DFT results

| compound | symmetry | method | unit cell volume [Å³] | number of atoms in the cell | volume per atom [Å³] |
|---|---|---|---|---|---|
| RuB4 | Pnnm | LDA | 79.06 | 10 | 7.906 |